DFT results

1. cubic Ag1 Cd1 (space group Pm3̄m): PET-MAD-S 1.6 (machine-learned potential) volume of the unit cell (Z = 1) 37.53 Å³
2. tetragonal Ag2 K1 S4 Sb1 (space group I4̄2m): DFT-r2SCAN volume of the unit cell 406.2 Å³, number of formula units Z 2, volume per atom 25.39 Å³
3. InGa6AlN8 (space group Pm): GFN1-xTB (tight binding) volume of the unit cell 213.8 Å³, number of formula units Z 1, volume per atom 13.36 Å³
4. orthorhombic Al2 Co1 Cu2 Nb1 (space group Pmma): DFT-r2SCAN volume of the unit cell (Z = 2) 156.6 Å³
5. tetragonal N4 Ti4 V1 (space group I4/m): DFT-r2SCAN volume of the unit cell (18 atoms) 183.1 Å³, volume per atom 10.17 Å³
6. cubic phosphorus (space group Pm3̄m): DFT (LDA) volume of the unit cell (1 atom) 14.00 Å³
7. orthorhombic Lu3 O7 Ta1 (space group C222₁): DFT-HSE06 volume of the unit cell 565.1 Å³, number of atoms in the cell 44
8. AgCu2F6 (space group C2/m): r²SCAN+U volume of the unit cell 229.3 Å³, number of atoms in the cell 18
9. monoclinic In3 P2 Sb1 (space group Cm): DFT-r2SCAN volume of the unit cell 688.9 Å³, number of formula units Z 4
10. NbMoNi4Si6 (space group Pm): DFT-HSE06 volume of the unit cell (12 atoms) 164.4 Å³
11. c-boron phosphide: GFN1-xTB (tight binding) volume of the unit cell (8 atoms) 95.75 Å³
12. trigonal Cd1 Ge2 S2 Te1 (space group P3m1): PET-OMAD-S (machine-learned potential) volume of the unit cell (6 atoms) 129.6 Å³
13. rhombohedral C4 Cu1 N3 (space group R3̄c): r²SCAN+rVV10 volume of the unit cell (hexagonal axes, 48 atoms) 529.0 Å³
14. monoclinic Fe2 Ni5 Pd2 (space group C2/m): SevenNet-l3i5 (machine-learned potential) volume of the unit cell 219.7 Å³, number of formula units Z 2
15. triclinic Be8 Re1 S16 Zn7 (space group P1): DFT-r2SCAN volume of the unit cell 545.0 Å³, number of atoms in the cell 32
16. rhombohedral Bi2 Ca1 Cu2 Na2 (space group R3̄m): DFT-HSE06 volume of the unit cell (hexagonal axes, 21 atoms) 527.5 Å³
17. Hf(SO4)2 (space group Pnma): DFT-r2SCAN volume of the unit cell (Z = 4) 510.8 Å³
18. silicon-XII: DFT (LDA) volume of the unit cell (hexagonal axes) 418.2 Å³, number of atoms in the cell 24
19. cubic Ge1 Mn1 Ta1 V1 (space group F4̄3m): SCAN (remark: doubtful: a missing or small moment may come from starting with too little spin, or none) volume of the unit cell (Z = 4) 218.9 Å³, volume per atom 13.68 Å³
20. monoclinic Co1 Ni1 Pt2 Si4 (space group Pm): MACE-MPA-0 (machine-learned potential) volume of the unit cell (8 atoms) 108.5 Å³
21. hexagonal Be2 Hf3 Os3 Si1 (space group P6̄2m): DFT-r2SCAN volume of the unit cell 132.0 Å³, number of atoms in the cell 9
22. cubic Cs2 F6 Ni1 V1 (space group Fm3̄m): DFT-r2SCAN volume of the unit cell (Z = 4) 602.8 Å³, volume per atom 15.07 Å³
23. rhombohedral Pb1 S1 Sn1 Te1 (space group R3m): PET-OMat-S (machine-learned potential) volume of the unit cell (hexagonal axes) 359.9 Å³, number of formula units Z 3, volume per atom 29.99 Å³
24. monoclinic As1 Cl1 Te1 (space group C2/m): r²SCAN+D3(BJ) volume of the unit cell (12 atoms) 327.7 Å³, volume per atom 27.31 Å³
25. Cs3KAu2P2 (space group Pm): DFT-r2SCAN volume of the unit cell 269.9 Å³, number of atoms in the cell 8, volume per atom 33.74 Å³
26. rhombohedral La3 Ni2 Pt6 Rh1 (space group R3̄m): DFT-r2SCAN volume of the unit cell (hexagonal axes, Z = 3) 658.1 Å³
27. rhombohedral Al2 B1 In2 N5 (space group R3m): DFT (LDA) volume of the unit cell (hexagonal axes) 337.8 Å³, number of atoms in the cell 30
28. Pt2AuCu5 (space group I4/mmm): DFT-r2SCAN volume of the unit cell (Z = 2) 213.5 Å³
29. BiNi2AlO6 (space group C2): r²SCAN+U+rVV10 volume of the unit cell (20 atoms) 231.4 Å³
30. orthorhombic Ag1 Au1 Ba4 Mg2 Sn4 (space group Imm2): DFT-HSE06 volume of the unit cell 811.3 Å³, number of formula units Z 2
31. orthorhombic Al3 As2 N1 (space group Imm2): DFT-PBEsol volume of the unit cell (12 atoms) 212.6 Å³
32. tetragonal Ce2 O2 Sn1 (space group I4/mmm): DFT-r2SCAN volume of the unit cell 215.0 Å³, number of formula units Z 2